Within r2SCAN+rVV10, Ag₂BaTeSe₄ in I222 is found to have an energy above the ground-state hull of 126 meV per atom, an E_coh of 3.30 eV/atom, a DOS at the Fermi level of 0.015 per eV per atom, a band-structure Sommerfeld coefficient γ_band of 0.32 mJ/(mol K²), a mass density of 5.83 g/cm^3 and a formation energy with SOC of -0.562 eV/atom.
Within DFT-r2SCAN, Al₅Cu₃Sc₂ in Cmc2₁ is found to have an energy above the ground-state hull of 20 meV per atom, an E_coh of 4.20 eV/atom, a DOS at the Fermi level of 0.37 per eV per atom, a band-structure Sommerfeld coefficient γ_band of 8.8 mJ/(mol K²) and a mass density of 4.37 g/cm^3.
InHf₄C₂Te in P6̄m2 was studied in DFT-r2SCAN, where its energy above the ground-state hull equals 50 meV per atom, its E_coh equals 6.52 eV/atom, its DOS at the Fermi level equals 0.15 per eV per atom, its band-structure Sommerfeld coefficient γ_band equals 2.88 mJ/(mol K²), its mass density equals 11.57 g/cm^3 and its formation energy with SOC equals -0.853 eV/atom.
Within DFT-r2SCAN, Pd6Cu5Si in Cmmm is found to have an energy above the ground-state hull of 0.0 meV per atom, an E_coh of 4.35 eV/atom, a DOS at the Fermi level of 0.19 per eV per atom, a band-structure Sommerfeld coefficient γ_band of 5.3 mJ/(mol K²) and a mass density of 10.34 g/cm^3.
Pu₂LaI₆ in C2/m was studied in r2SCAN+rVV10, where its energy above the ground-state hull equals 46 meV per atom, its E_coh equals 3.71 eV/atom, its DOS at the Fermi level equals 0.64 per eV per atom, its band-structure Sommerfeld coefficient γ_band equals 13.68 mJ/(mol K²), its mass density equals 6.54 g/cm^3 and its formation energy with SOC equals -1.385 eV/atom.
AlAg₃Ca₂ in Fmmm was studied in DFT-r2SCAN, where its energy above the ground-state hull equals 69 meV per atom, its E_coh equals 2.98 eV/atom, its DOS at the Fermi level equals 0.65 per eV per atom, its band-structure Sommerfeld coefficient γ_band equals 9.18 mJ/(mol K²) and its mass density equals 5.14 g/cm^3.
Sc₇AsS₅ in Cmcm was studied in DFT-r2SCAN, where its energy above the ground-state hull equals 9 meV per atom, its E_coh equals 5.41 eV/atom, its DOS at the Fermi level equals 0.50 per eV per atom, its band-structure Sommerfeld coefficient γ_band equals 15.5 mJ/(mol K²) and its mass density equals 3.81 g/cm^3.
InPdSm in P6̄2m was studied in DFT-r2SCAN, where its energy above the ground-state hull equals 0.0 meV per atom, its DOS at the Fermi level equals 0.88 per eV per atom, its band-structure Sommerfeld coefficient γ_band equals 6.24 mJ/(mol K²) and its mass density equals 9.13 g/cm^3.
Within DFT-r2SCAN, Ti₂HfC₂ in R3̄m is found to have an energy above the ground-state hull of 71 meV per atom, an E_coh of 7.03 eV/atom, a DOS at the Fermi level of 0.55 per eV per atom, a band-structure Sommerfeld coefficient γ_band of 6.55 mJ/(mol K²), a mass density of 7.53 g/cm^3 and a formation energy with SOC of -0.841 eV/atom.
Within DFT-r2SCAN, Ga₂PtRu in P4/mmm is found to have an energy above the ground-state hull of 49 meV per atom, an E_coh of 4.92 eV/atom, a DOS at the Fermi level of 0.24 per eV per atom, a band-structure Sommerfeld coefficient γ_band of 2.24 mJ/(mol K²), a mass density of 12.89 g/cm^3 and a formation energy with SOC of -0.483 eV/atom.
AlGa₂La in Ama2 was studied in DFT-r2SCAN, where its energy above the ground-state hull equals 68 meV per atom, its E_coh equals 3.90 eV/atom, its DOS at the Fermi level equals 0.31 per eV per atom, its band-structure Sommerfeld coefficient γ_band equals 2.92 mJ/(mol K²) and its mass density equals 5.80 g/cm^3.
SnPd₃Sr₄ in Pmm2 was studied in DFT-r2SCAN, where its energy above the ground-state hull equals 78 meV per atom, its E_coh equals 3.46 eV/atom, its DOS at the Fermi level equals 0.54 per eV per atom, its band-structure Sommerfeld coefficient γ_band equals 10.08 mJ/(mol K²), its mass density equals 5.52 g/cm^3 and its formation energy with SOC equals -0.609 eV/atom.
Ce2UPu3P6 in C2/m was studied in DFT-r2SCAN, where its energy above the ground-state hull equals 0.0 meV per atom, its E_coh equals 5.19 eV/atom, its DOS at the Fermi level equals 0.99 per eV per atom, its band-structure Sommerfeld coefficient γ_band equals 28.0 mJ/(mol K²), its mass density equals 8.25 g/cm^3 and its formation energy with SOC equals -1.574 eV/atom.
Within r2SCAN+rVV10, AuCeSb₂ in P4/nmm is found to have an energy above the ground-state hull of 8 meV per atom, an E_coh of 4.25 eV/atom, a DOS at the Fermi level of 0.47 per eV per atom, a band-structure Sommerfeld coefficient γ_band of 4.48 mJ/(mol K²), a mass density of 9.61 g/cm^3 and a formation energy with SOC of -0.807 eV/atom. Experimentally, AuCeSb2 (P4/nmm) has a Sommerfeld coefficient of 100 mJ/(mol K²) (approximate, electronic C/T extrapolated to 0 K in the antiferromagnetic state, zero field).
Within DFT-r2SCAN, Zn₂Ni₃Hf₂ in R3̄m is found to have an energy above the ground-state hull of 70 meV per atom, an E_coh of 4.60 eV/atom, a DOS at the Fermi level of 0.43 per eV per atom, a band-structure Sommerfeld coefficient γ_band of 7.07 mJ/(mol K²), a mass density of 10.6 g/cm^3 and a formation energy with SOC of -0.372 eV/atom.
Within DFT-r2SCAN, PdMg₃Y in P2₁/m is found to have an energy above the ground-state hull of 28 meV per atom, an E_coh of 3.07 eV/atom, a DOS at the Fermi level of 0.46 per eV per atom, a band-structure Sommerfeld coefficient γ_band of 5.40 mJ/(mol K²) and a mass density of 3.99 g/cm^3.